When Ga4NiLa2Ge2 (I4/mmm, No. 139) is calculated with vdW-DF2, the calculated energy gap is 0.00 eV.
When ordered HfSe1.25S0.75 (Pm, No. 6) is calculated with r2SCAN+rVV10, the calculated energy gap is 0.78 eV.